Calculated properties

| compound | symmetry | case | method | result |
|---|---|---|---|---|
| SrWN3 | C2/m | at 300 K | DFT-r2SCAN | median speed of heat-carrying phonons along the lowest-κ direction 1.7 km s⁻¹; median relaxation time of heat-carrying phonons along the lowest-κ direction 14 ps |
| CoGe4 | P3_121 | on the lattice of RuGe4 | DFT-r2SCAN | compression modulus 67 GPa |
| Pt2SnSiSe2 | R3 | temperature: 300 | Boltzmann equation in r2SCAN+rVV10 | r2SCAN BTE lattice thermal conductivity at room temperature, averaged over x, y and z 11.36 W/(m·K); lowest directional κ_L at room temperature (r2SCAN, phonon BTE) 10.85 W/(m·K); ratio of maximum to minimum directional lattice thermal conductivity at room temperature from the Boltzmann transport equation with the r2SCAN functional 1.07; mean ratio of phonon line width to phonon frequency at room temperature (DFT-BTE, r2SCAN) 0.34 %; proportion of κ_L due to wave-like phonon tunnelling at room temperature (Boltzmann equation, r2SCAN) 1.01 % |
| Ti3Cu4SiGe | P-6 | - | r2SCAN-L | density of states N(E) averaged over approximately E_F ± 0.2 eV 0.475 states/eV per atom |